With GGA-PBEsol, we obtain for Cr<sub>2</sub>ZnN (space group P6<sub>3</sub>/mmc) a density ρ of 7.17 g cm⁻³, an energy relative to the most stable decomposition products of 80 meV/atom and a density of states at the Fermi level of 0.74 per eV per atom.
Calculations on Rb<sub>2</sub>CaMgF<sub>6</sub> (space group Fm-3m) with rev-vdW-DF2 yield a m<sub>e</sub>* of 0.48 m_e.
Calculations on Cu<sub>3</sub>Cr<sub>4</sub>O<sub>12</sub> (space group Im-3) with r2SCAN+U yield a nearest-neighbour bond length d(Cu–O) of 1.84 Å and a nearest-neighbour bond length d(Cr–O) of 1.91 Å.
Calculations on InGa5Sb6 (space group P3m1) with GGA-PBEsol yield a B<sub>0</sub> of 49 GPa.
With r²SCAN, we obtain for ScTi<sub>3</sub>Sn<sub>2</sub>C<sub>2</sub> (space group P3m1) a partial DOS of Sc 3d states at E<sub>F</sub> per eV and Sc atom of 0.38, a partial DOS of Ti 3d states at E<sub>F</sub> per eV and Ti atom of 0.69, a partial DOS of Sn 5s states at E<sub>F</sub> per eV and Sn atom of 0.022, a partial DOS of Sn 5p states at E<sub>F</sub> per eV and Sn atom of 0.19 and a partial DOS of C 2p states at E<sub>F</sub> per eV and C atom of 0.041.
With HSE06 + spin-orbit coupling, we obtain for Ba<sub>3</sub>BN<sub>3</sub> (space group P4/mmm) an intrinsic S at 900 K of -264 μV/K.
Calculations on Ba<sub>3</sub>Te<sub>4</sub>O<sub>11</sub> (space group P-1) with r²SCAN yield a nearest-neighbour bond length d(Te–O) of 1.84 Å and a nearest-neighbour bond length d(Ba–O) of 2.64 Å.
Calculations on rhombohedral bismuth triiodide with HSE06 + spin-orbit coupling yield an intrinsic charge-carrier density (n<sub>i</sub>, 900 K) of 5e+15 per cm³.
With HSE, we obtain for Na<sub>2</sub>SrAg<sub>2</sub>As<sub>2</sub> (space group R-3m) a calculated band gap of 0.1 eV.
Calculations on BaSn<sub>2</sub>O<sub>3</sub> (space group Cmcm) with r²SCAN yield an E above hull of 88 meV/atom, a cohesive energy of the solid of 4.81 eV per atom, a density ρ of 5.62 g cm⁻³ and a formation energy per atom including spin-orbit coupling of -1.958 eV per atom.
Calculations on orthorhombic iron disilicide with r²SCAN yield a frequency ω of the strongest infrared-active mode of 339 1/cm, an integrated molar absorption coefficient of the strongest IR band of 1000 km/mol, a sum of IR intensities of 4672 km/mol and a frequency of the highest polar LO mode of 516 1/cm.
With r²SCAN, we obtain for ScPtP (space group Pnma) a width of the hyperbolic energy window of 0.00 eV, a C* of 2, a lightness index L* of 76, a redness (a*) of -1, a CIELAB yellow-blue coordinate b* of 1 and a solar absorptance α<sub>s</sub> (flat surface) of 52 %.
Calculations on ordered Mg<sub>0.5</sub>Cd<sub>0.5</sub>Te (space group R3m) with r2SCAN+rVV10 shifted to the HSE06 gap yield a long-wavelength refractive index of 2.46, a high-frequency dielectric constant ε<sub>∞</sub> of 6.05, a n(589 nm) of 2.72, a birefringence Δn at long wavelengths of 0.007, a refractive-index anisotropy at 589 nm of 0.048 and a photon energy at which the direct absorption coefficient reaches 1 μm⁻¹ of 2.26 eV.
Calculations on Ti<sub>4</sub>VIr<sub>3</sub> (space group I4/mmm) with r²SCAN (remark: metallic, and in good metals electrons carry most of the heat) yield an electronic thermal conductivity from the Wiedemann–Franz law at 300 K of 21 W/(m K), a bulk-to-shear modulus ratio of 2.64, a v<sub>l</sub> of 5.35 km s⁻¹, a transverse speed of sound of 2.69 km s⁻¹, an average speed of sound of 3.01 km s⁻¹, a characteristic Debye temperature Θ of 366 K and a κ<sub>ph</sub>,min of 1.0 W/(m K).
With r2SCAN + spin-orbit coupling, we obtain for electrons as charge carriers in Ruddlesden–Popper Cs<sub>2</sub>SnI<sub>2</sub>Cl<sub>2</sub> (space group I4/mmm) a S (900 K, doping 1e+18 cm⁻³) of -561 μV/K, a S (900 K, doping 1e+19 cm⁻³) of -364 μV/K, a S (900 K, doping 1e+20 cm⁻³) of -181 μV/K and a S (900 K, doping 1e+21 cm⁻³) of -79 μV/K.
Calculations on Zr<sub>2</sub>Mn (space group C2/m) with r²SCAN yield a heat of formation of 0.0 eV per atom.
With GGA-PBEsol, we obtain for InCuAsO<sub>4</sub> (space group I-4) a heat of formation of -1.0 eV per atom.
With r²SCAN, we obtain for Er<sub>3</sub>GaS<sub>6</sub> (space group Cmc2<sub>1</sub>) a m<sub>e</sub>* of 0.89 m_e.
With r²SCAN, we obtain for HfPt2Au (space group Pmmn) an electronic density of states N(E<sub>F</sub>) with SO coupling of 0.36 per eV per atom.
With DFT-LDA, we obtain for an ultrathin sheet of VSe<sub>2</sub>H (bilayer, one layer rotated by 180°, Se directly above Se) an electron affinity of 4.6 eV.
Calculations on electrons as charge carriers in Ca<sub>6</sub>GaN<sub>5</sub> (space group P6<sub>3</sub>/mcm) with r2SCAN + spin-orbit coupling (remark: The undoped crystal's own electrons and holes change the coefficient by 10 μV/K or more up to 10¹⁸ per cm³ at 900 K, and the second set's often at heavier doping and lower temperature too. Those values hang on the gap, and on giving electrons and holes the same relaxation time. r2SCAN usually makes a gap too narrow) yield a maximum S²σ/τ at 300 K of 2.5 ×10¹⁰ W/(m K² s), a maximum S²σ/τ at 600 K of 7.0 ×10¹⁰ W/(m K² s) and a maximum S²σ/τ at 900 K of 13 ×10¹⁰ W/(m K² s).
With r2SCAN+rVV10, we obtain for Cu<sub>2</sub>HgGeS<sub>4</sub> (110) (I-42m) covered by Ru<sub>5</sub>Si<sub>3</sub> (010) (Pbam) (remark: this method failed a lab check: work of separation) a work of separation (WoS) of 2.49 J m-2.
Calculations on NaSrLaZn3O6 (space group P1) with Boltzmann equation in r2SCAN yield a ratio of coherence conductivity κ<sub>c</sub> to total lattice thermal conductivity κ<sub>L</sub> at 300 K (BTE with the r2SCAN functional) of 23.18 %, a κ<sub>ph</sub> anisotropy ratio (max/min, 300 K, r2SCAN-BTE) of 1.32, a smallest eigenvalue of the κ<sub>L</sub> tensor at 300 K (r2SCAN-BTE) of 1.56 W/(m K), a mean relative phonon linewidth at 300 K (r2SCAN) of 5.2 % and an avg. lattice thermal conductivity (LTC) at 300 K with the r2SCAN meta-GGA of 1.76 W/(m K).
With r²SCAN, we obtain for a film of Ti<sub>2</sub>Ga<sub>3</sub> on β-Ga<sub>2</sub>O<sub>3</sub> (100) an interfacial energy γ of -0.56 J m-2.
Calculations on Cr at the Ga position (Cr<sub>Ga</sub>) in α-quartz-type gallium arsenate (optimal growth conditions for forming the defect) with r2SCAN with HSE06 band edges yield an E<sub>f</sub>(q = +3, E<sub>F</sub> = E<sub>VBM</sub>) of -3.10 eV, an E<sub>f</sub>(q = +2, E<sub>F</sub> = E<sub>VBM</sub>) of -2.84 eV, an E<sub>f</sub>(q = +1, E<sub>F</sub> = E<sub>VBM</sub>) of -1.80 eV, an E<sub>f</sub>(q = 0, E<sub>F</sub> = E<sub>VBM</sub>) of 1.26 eV, an E<sub>f</sub>(q = -1, E<sub>F</sub> = E<sub>VBM</sub>) of 6.49 eV and an E<sub>f</sub>(q = -2, E<sub>F</sub> = E<sub>VBM</sub>) of 12.07 eV.
With r²SCAN, we obtain for a neutral Y vacancy in Sr2YRuO6 (space group P21/c) (Y-rich) a ΔE<sub>f</sub> of 11.4 eV.
With r²SCAN, we obtain for YZr2 (space group Cmcm) a lightness in the CIE L*a*b* color space of 82, a colour parameter a* of 0.00, a yellowness (b*) of 1 and a chroma C* of 1.
Calculations on SiGe (space group R-3m) with Tersoff (force field) yield a cell volume per atom of 21 A^3/atom.
With r2SCAN+rVV10, we obtain for ordered Rb<sub>0.5</sub>Na<sub>0.5</sub>TlCl<sub>2</sub> (space group P2/m) an E above hull of 58 meV/atom, a cohesive energy of the solid of 3.15 eV per atom, a density ρ of 4.50 g cm⁻³ and a formation energy per atom including spin-orbit coupling of -1.612 eV per atom.
Calculations on SrAg2TeSe (space group P3m1) with r2SCAN+rVV10 shifted to the HSE06 gap yield a long-wavelength refractive index of 2.70, a high-frequency dielectric constant ε<sub>∞</sub> of 7.29, a n(589 nm) of 2.90, a birefringence Δn at long wavelengths of 0.044, a refractive-index anisotropy at 589 nm of 0.045 and a photon energy at which the direct absorption coefficient reaches 1 μm⁻¹ of 1.32 eV.
With HSE, we obtain for Sr2RhHfO6 (space group P21/c) a calculated band gap of 1.3 eV.
Calculations on AuBrF<sub>6</sub> (space group P2<sub>1</sub>) with r2SCAN+rVV10 yield a principal component of the electric field gradient at the bromine site of -159 ×10²¹ V/m², a η of the EFG at Br of 0.10, a magnitude of e²qQ/h at the Br site of 1184 MHz and a highest NQR transition frequency for Br of 593 MHz.